Computed values

compound & symmetry & case & functional & remark & resistivity from phonons at 300 K (in the basal plane) [μΩ cm] & resistivity from phonons at 300 K (along c) [μΩ cm] & electron-phonon coupling constant λ & electrons' mean free path at 300 K [nm] \\
\hline
Hf4RuAlC2 & P-6m2 & - & DFT-r2SCAN & - & 58.17 & 97.78 & 0.661 & 3.092 \\
Ti2Se & P63/mmc & - & DFT-PBEsol & doubtful & 62.44 & 206.6 & 0.179 & 4.091 \\
La2Cu2I & P-6m2, #187 & - & DFT-PBEsol & - & 62.45 & 264.8 & 0.568 & 2.744 \\
TiMo6 & R-3m, #166 & at the lattice parameters of VMo6 & DFT-PBEsol & - & 5.684 & 6.665 & 0.252 & 15.56 \\